* In3Al2AsSb4 (space group R3m): r2SCAN cell volume (hexagonal axes, 30 atoms) 943.4 Å³